- Mn₃Fe₂TiO₈ (C2/m, no. 12): r²SCAN (remark: another spin order may be lower) total magnetic moment 3.00 μB/formula unit
- CaRu₂S₂O₄ (C2, no. 5): PBEsol+SOC net magnetic moment 0.00 μB/formula unit
- V₂O₃F (P4/m, no. 83): r²SCAN+U magnetic moment per formula unit 3.0 μB
- BaSrMnVO₆ (F4̄3m, no. 216): TM (remark: doubtful; another spin order may be lower) net magnetic moment 2.02 μB per formula unit
- BaCuGeF (P4/nmm, no. 129): GGA-PBEsol net moment 0.00 μB per formula unit
- K₂Tc(BO₃)₂ (R3̄m, no. 166): r²SCAN magnetic moment per formula unit 0.00 μB
- Ba3I5Cl (P21/m): GGA-PBE magnetic moment 0.00 μB/formula unit
- CsGaF₃ (Fm3̄m, no. 225): r²SCAN total magnetic moment 0.00 μB/formula unit